Computed values

Ti5TlSe8 [C2/m, No. 12]; PBE; volume of the conventional unit cell 604.3 Å³; number of formula units Z 2
CuMoHf2 [P4/mmm, No. 123]; HSE06; unit cell volume (Z = 1) 71.45 Å³
MoV2TiO8 [P-1, No. 2]; PBEsol; volume of the unit cell 122.2 Å³; number of formula units Z 1; volume per atom 10.19 Å³
Rh2LaP2 [I4/mmm, No. 139]; HSEsol; cell volume 167.8 Å³; number of atoms in the cell 10; volume per atom 16.78 Å³
Hg6S5Se [Pmm2]; HSE06; cell volume V 319.4 Å³; number of atoms in the cell 12
Y3Rh [Pnma]; PBEsol; unit cell volume 414.7 Å³; number of formula units Z 4
Cs2PdC2 [P-3m1]; PBE; unit cell volume (5 atoms) 152.0 Å³
BaCr2Ta2O9 [Cmc21]; PBE+U; unit cell volume (56 atoms) 765.0 Å³; volume per atom 13.66 Å³
La8GaSn2 [C2/m]; r2SCAN; unit cell volume 719.0 Å³; number of formula units Z 2
InMoS2 [P63/mmc]; r2SCAN+rVV10; conventional cell volume 159.2 Å³; number of atoms in the cell 8
Cr4SrBaO8 [P-31m, No. 162]; rigid-ion Morse (force field) (remark: doubtful: it relaxed to a cell whose proportions differ from the given one's by over 8%); volume of the unit cell 207.0 Å³; number of formula units Z 1
ordered LaGa0.5Al0.5O3 [R-3, No. 148]; r2SCAN; unit cell volume (hexagonal axes, 30 atoms) 340.2 Å³
Ga2Fe6N [P4/mmm, No. 123]; r2SCAN; unit cell volume (9 atoms) 104.0 Å³
ordered In0.5GaAl0.5NAs [Pm, No. 6]; HSE06; cell volume 138.5 Å³; number of atoms in the cell 8
Al2Mg3Co6Si [Immm, No. 71]; PET-OMat-S (machine-learned potential); conventional cell volume (24 atoms) 292.2 Å³; volume per atom 12.18 Å³
B2 AlIr [Pm-3m, No. 221]; r2SCAN; conventional cell volume 26.81 Å³; number of formula units Z 1